DFT results

| Compound | Symmetry | System | Method | Result |
|---|---|---|---|---|
| tetragonal Cd2SnSiP4 | #82 | Cr_{Si} center | the study of a defect (r2SCAN, along one configuration coordinate) | full width at half maximum of the defect emission at 300 K 0.26 eV; defect Huang-Rhys factor S 7.6 |
| tetragonal MgCdSi2As4 | #82 | Ag_{Mg} center | the study of a defect (r2SCAN, along one configuration coordinate) | full width at half maximum of the defect emission at 300 K 0.17 eV |